First-principles data

[RPBE] Ru₅PtGa₆ [Immm], (1 0 1)-oriented surface: work function = 4.3 eV
[r2SCAN] Ca₄Pt₃Au [P4/mmm], (1 0 1)-oriented surface, terminated by half a plane of PtAu over 2 Ca: work function = 3.0 eV
[r2SCAN] ThCr2Si2-type ScCo₂Si₂, (0 0 1)-oriented surface, another cut, no spin: work function = 3.3 eV
[r2SCAN] Fe₈Sn [R-3], (01-12)-oriented surface: work function = 4.1 eV
[r2SCAN] Nb₂RuPtSn₂ [I-42d], (0 0 1)-oriented surface, terminated by Nb₂Sn₂ over RuPt: work function = 4.2 eV
[SOGGA] Rh₄Co [C2/m], (0 0 1)-oriented surface, 16.8 Å film: work function = 4.9 eV
[TM] RhCuSe4 [P2/m], (100) surface, 19.2 Å film: work function = 5.8 eV
[r2SCAN] Sc₂PtCuGa₄ [Amm2], (1 0 2)-oriented surface, terminated by Sc over 2 Ga: work function = 3.8 eV